Computed values

formula; symmetry; system; functional; charge-state transition level (2+/+) referenced to the VBM [eV]; charge-state transition level (2+/+) under the CBM [eV]; charge-state transition level (+/-) referenced to the VBM [eV]; charge-state transition level (+/-) under the CBM [eV]
monoclinic La₂Zr₂O₇ (lanthanum zirconate); C2/m; lanthanum-on-zirconium antisite defect; HSE; 0.81; 4.83; 1.20; 4.44